{"formula": "tetradymite-type Sb₂Te₂Se", "sg": "R3̄m, #166", "xc": "r²SCAN+D4", "in-plane strain for the best simple symmetry-conserving match to (0001)-oriented MoS₂ [%]": 24.46}